Simulation summary

r2SCAN gives tetragonal Ba₂Zn₄In₃Ga in No. 115 a 5p orbital population per Ba atom (occupied states) of 6.0, an occupied Ba 5p band center relative to the Fermi level of -13.53 eV, a 3d orbital population per Zn atom (occupied states) of 10, an occupied Zn 3d band center relative to the Fermi level of -7.31 eV, a 5s orbital population per In atom (occupied states) of 1.6 and an occupied In 5s band center relative to the Fermi level of -5.39 eV.

optB88-vdW gives orthorhombic Nb₂Mo₂CN₂ in No. 44 a N(E) within ~0.2 eV of E_F of 0.456 states/eV per atom.

r2SCAN predicts that orthorhombic Hf₃Fe₄P₄ in No. 71 has an elastic stiffness constant C44 of 79.5 GPa, an elastic stiffness constant C55 of 105 GPa and an elastic stiffness constant C66 of 113 GPa.

r2SCAN+rVV10 predicts that triclinic C₁₀H₉Cl₂NO₃ in No. 2 has a calculated bandgap energy of 4.02 eV.

r2SCAN gives monoclinic HfZr in No. 12 an imaginary part of the interband dielectric function at 0.5 eV of 23, an imaginary part of the interband dielectric function at 0.75 eV of 47, an imaginary part of the interband dielectric function at 1 eV of 43, an imaginary part of the interband dielectric function at 1.25 eV of 31, an imaginary part of the interband dielectric function at 1.5 eV of 32 and an imaginary part of the interband dielectric function at 2 eV of 29.

r2SCAN+U predicts that mozartite CaMnSiO₄(OH) has a saturation magnetic polarisation J_s of 0.50 T.

r2SCAN+rVV10 gives C2/c Ta2O5(100) on P63/mmc MoSe2(0001) a W_sep of 0.432 J/m², a closest atomic contact across the interface of 3.06 angstrom and an interface dipole barrier of 0.331 eV.

r2SCAN gives a tetragonal SrPdAgGe₂(001) slab in No. 119 (half a plane of Sr termination above Ge) a workfunction of 2.06 eV.